| formula | space group | case | method | remark | result |
|---|---|---|---|---|---|
| tetragonal Ni$_5$Rh$_4$V$_4$ | I4/m | - | r²SCAN | - | volume per atom 12.3 Å3/atom |
| La2Ti3O9 | P-1 | - | r²SCAN | - | hull distance 46 meV/atom; E$_{coh}$ 6.92 eV per atom; density 5.07 g/cm^3 |
| monoclinic P$_2$S$_6$Sn$_2$ | P2$_1$/c | - | r²SCAN | - | electron–LO-phonon coupling constant α$_e$ 3.30; polaron binding energy E$_{pol}$ (electron) 66 meV; Frohlich coupling strength for holes 3.11; binding energy E$_{pol}$ of a hole polaron 66 meV; average LO phonon energy 19 meV |
| BaZnSbF7 | P21/c | - | r2SCAN shifted to the HSE06 gap | - | static index of refraction (electronic only) 1.64; optical dielectric constant 2.68; 589 nm refractive index 1.66; long-wavelength refractive-index anisotropy 0.039; optical birefringence at 589 nm 0.042; Abbe number (ν$_d$) 45 |
| SrPtP | P213 | - | r²SCAN | metallic, and in good metals electrons carry most of the heat | B/G 2.74; longitudinal sound velocity 4.20 km s⁻¹; speed of sound (transverse waves) 2.08 km s⁻¹; Debye velocity 2.34 km s⁻¹; Debye characteristic temperature 249 K; glass limit of κ$_{lat}$ 0.60 W/(m·K) |
| rhombohedral Al$_4$BP$_5$ | R3m | - | GGA-PBEsol | - | heat of formation -0.38 eV per atom |
| β-HNiZr | Cmcm | - | r²SCAN | - | heat of formation -0.46 eV per atom |
| orthorhombic BaCINO | Pnma | electrons | r2SCAN+SOC | - | maximum PF/τ at 300 K with a Seebeck coefficient of at least 100 μV/K in magnitude 4.1 ×10¹⁰ W/(m K² s) |
| MnAs2O6 | P-31m | at 300 K | r2SCAN+U | - | median velocity of phonons carrying heat along the best-conducting direction 2.9 km s⁻¹; κ-weighted median phonon lifetime for transport along the most conductive direction 9.7 ps |
| monoclinic In$_4$S$_7$Sn | Pc | - | r2SCAN+rVV10 | - | elastic stiffness C46 -0.2 GPa |
| monoclinic Hg$_2$Mg$_3$Se$_3$Te$_2$ | Cm | - | HSE | - | heat of formation -0.87 eV per atom |
| Ba3Sn2O7 | I4/mmm | (112) surface, ending in half a plane of BaO over Sn | r²SCAN | - | surface energy 1.53 J m-2 |
| CrTiWO6 | P42nm | - | r2SCAN+U | - | Cr atomic magnetic moment μ(Cr) 2.45 Bohr magnetons; Ti atomic magnetic moment μ(Ti) 0.07 Bohr magnetons; W atomic magnetic moment μ(W) 0.47 Bohr magnetons |
| hexagonal Al$_3$Sc$_3$Si$_2$Zn | P-62m | - | r²SCAN | - | heat of formation -0.60 eV per atom |
| Cu2ZnSiSe4 | I-42m | - | r²SCAN | signs depend on the cell's orientation | r63 Pockels coefficient 1.90 pm/V; r41 Pockels coefficient 1.89 pm/V |
| cubic Ga$_4$Mo | Im-3m | - | r²SCAN | - | EFG V$_{zz}$ (Mo) 0.00 ×10²¹ V/m²; EFG V$_{zz}$ (Ga) -21.3 ×10²¹ V/m²; (V$_{xx}$ − V$_{yy}$)/V$_{zz}$ at the Ga site 0.00; Ga NQCC (absolute value) 87.9 MHz; max. NQR freq. (Ga) 44.0 MHz |
| V2GaC | P63/mmc | +2.4% uniaxial strain along [11-20] | r2SCAN+SOC | - | electronic DOS in a window of about ±0.2 eV centered on the Fermi energy 0.569 states/eV per atom; E$_{strain}$ 5.978 meV/atom; uniaxial stress (tension positive) 6.740 GPa |
| amorphous hafnium aluminum zirconium titanium oxide (Hf$_{0.59}$Al$_{0.18}$Zr$_{0.18}$Ti$_{0.05}$O$_{1.91}$) | - | - | r2SCAN+rVV10 | a learned potential made the glass; this method failed its lab check; its conductivities tend to be low | diffuson thermal conductivity (Allen-Feldman) at 300 K 0.880 W/(m·K); thermal diffusivity coefficient at 300 K 0.344 mm²/s |
| Sr6SbS4 | Cmcm | 121Sb Mössbauer spectrum | r2SCAN+rVV10 | - | Sb isomer shift relative to InSb 1.38 mm/s; quadrupole coupling eQV_zz at the Sb site 6.92 mm/s; EFG V$_{zz}$ (Sb) -15.8 ×10²¹ V/m²; (V$_{xx}$ − V$_{yy}$)/V$_{zz}$ at the Sb site 0.60 |
| tetragonal As$_2$Eu$_2$OSr$_2$ | I4/mmm | - | r2SCAN+rVV10 | - | Eu atomic magnetic moment μ(Eu) 6.60 Bohr magnetons; As atomic magnetic moment μ(As) -0.06 Bohr magnetons; O atomic magnetic moment μ(O) -0.08 Bohr magnetons |
| cubic Co$_3$Cu$_2$MnO$_8$ | P4$_3$32 | - | r2SCAN+U | One compound that might be among its lowest competing phases, Cu5Co19O32 (structure by analogy, space group R3m, with 56 atoms in its primitive cell), went uncalculated, so the energy above the hull may be too low | hull distance 33 meV/atom |
| BiGaSb2S6 | R3m | on the lattice of BiInSb2S6 | SevenNet-l3i5+D3(BJ) (machine-learned potential) | - | lowest zone-centre optic mode frequency (negative when imaginary) -68.22 cm⁻¹ |
| cubic P$_6$Pd$_{20}$Y$_3$ | Fm-3m | - | r²SCAN | - | volume per atom 15.6 Å3/atom |
| orthorhombic Ge$_5$Ta$_2$Ti$_4$ | Ibam | - | r²SCAN | - | Ge 4p electron count per atom (filled states) 3.0; normalized first moment of the occupied Ge 4p projected density of states about E$_F$ -3.50 eV |